Simulation summary

Q: What does r²SCAN+rVV10 give for Cs3TaS4 [I-43m]?
A: The volume of the unit cell (Z = 2) is 579.4 Å³ and the volume per atom is 36.21 Å³.

Task: estimate the GFN1-xTB (tight binding) result for CSi7 [R3m].
Answer: volume of the conventional unit cell (hexagonal axes) 462.7 Å³ and number of atoms in the cell 24

Task: estimate the PBE result for RbAuI3 [C2/m].
Answer: unit cell volume (Z = 4) 891.0 Å³

Q: What does LDA give for PuSb [P4/mmm]?
A: The volume of the conventional unit cell is 47.96 Å³ and the number of atoms in the cell is 2.

Task: estimate the r2SCAN result for KEr(SeO4)2 [P-3].
Answer: volume of the conventional unit cell (Z = 1) 199.0 Å³

Task: estimate the MS2 result for SrNbNO2 [P4mm].
Answer: cell volume (Z = 1) 70.38 Å³

Task: estimate the PBEsol result for SrCa2Ga2 [I4/mmm].
Answer: unit cell volume 300.2 Å³, number of atoms in the cell 10 and volume per atom 30.02 Å³

Task: estimate the HSE06 result for CsCN5O2 [Cc].
Answer: conventional cell volume (Z = 4) 642.1 Å³

Task: estimate the PBE result for Heusler Ni2ZnGe.
Answer: cell volume (16 atoms) 196.6 Å³

Q: What does LDA give for LiSrSb [P4/nmm]?
A: The cell volume (6 atoms) is 154.7 Å³.

Q: What does MACE-MPA-0 (machine-learned potential) give for ilmenite-type magnesium metatitanate?
A: The unit cell volume (hexagonal axes) is 319.1 Å³ and the number of formula units Z is 6.

Task: estimate the MACE-MPA-0 (machine-learned potential) result for AuSbSe [C2/m].
Answer: cell volume 318.7 Å³ and number of atoms in the cell 12

Task: estimate the PET-OMAD-S (machine-learned potential) result for NaPbI3 [Pm-3m].
Answer: unit cell volume 239.2 Å³ and number of atoms in the cell 5

Task: estimate the r2SCAN result for LaCuAuGa2 [Imm2].
Answer: unit cell volume 197.1 Å³ and number of formula units Z 2

Task: estimate the r2SCAN result for Hf3Ni4Ge4 [Immm].
Answer: unit-cell volume (22 atoms) 322.1 Å³

Q: What does LDA give for KInF3 [R3]?
A: The cell volume (hexagonal axes) is 523.9 Å³ and the number of formula units Z is 6.

Q: What does PBEsol give for potassium hexafluoroniobate [Fm-3m]?
A: The unit-cell volume is 746.1 Å³, the number of formula units Z is 4 and the volume per atom is 23.32 Å³.

Q: What does r2SCAN give for Ga4AlP2Bi2Sb [Cm]?
A: The volume of the conventional unit cell is 522.8 Å³ and the number of atoms in the cell is 20.

Task: estimate the SevenNet-l3i5 (machine-learned potential) result for NaLiSnTeO6 [R3].
Answer: unit-cell volume (hexagonal axes) 392.7 Å³, number of formula units Z 3 and volume per atom 13.09 Å³

Task: estimate the r²SCAN+rVV10 result for Ag18Bi5PdSe18 [P1].
Answer: unit cell volume 975.2 Å³ and number of atoms in the cell 42

Q: What does HSE06 give for HfZn3Ga3 [R-3m]?
A: The volume of the unit cell (hexagonal axes) is 382.7 Å³ and the number of atoms in the cell is 21.

Q: What does Stillinger-Weber (force field) give for CdHg4STe4 [Imm2]?
A: The unit cell volume is 635.5 Å³, the number of formula units Z is 2 and the volume per atom is 31.78 Å³.

Task: estimate the r2SCAN result for Cs2CaSiO4 [Pmn21].
Answer: unit-cell volume 611.8 Å³, number of formula units Z 4 and volume per atom 19.12 Å³

Task: estimate the MS-PBEl result for cerium disulfide [Fm-3m].
Answer: unit-cell volume (Z = 4) 283.2 Å³

Task: estimate the SevenNet-0+D3(BJ) (machine-learned potential) result for Sr4Sb3AsH4 [Cm] (remark: doubtful: it relaxed to a cell whose proportions differ from the given one's by over 8%).
Answer: cell volume 553.4 Å³, number of formula units Z 2 and volume per atom 23.06 Å³

Task: estimate the r2SCAN result for LaScSi [I4/mmm].
Answer: unit cell volume 308.3 Å³, number of atoms in the cell 12 and volume per atom 25.69 Å³

Task: estimate the rVV10 result for C6H21BN3P [Cc].
Answer: unit cell volume (Z = 4) 1040 Å³

Task: estimate the r2SCAN result for Pr2ScSi2 [P4/mbm].
Answer: unit-cell volume (Z = 2) 246.8 Å³

Q: What does r²SCAN+D3(BJ) give for C2H6Cl5TaTe [Cmc21]?
A: The cell volume (60 atoms) is 1052 Å³.

Task: estimate the PBEsol result for tantalum arsenide [I41md].
Answer: unit cell volume (8 atoms) 136.2 Å³

Q: What does PBE give for Zn8S7Se [Pm]?
A: The volume of the conventional unit cell is 329.7 Å³ and the number of formula units Z is 1.

Task: estimate the MACE-MPA-0 (machine-learned potential) result for SrNbO3 [Imma].
Answer: volume of the unit cell 268.8 Å³ and number of formula units Z 4